{"formula": "Br3CaLi", "sg": "#11", "xc": "r²SCAN+rVV10", "closest Li–Br contact distance [Å]": 2.49, "closest Ca–Br contact distance [Å]": 2.87}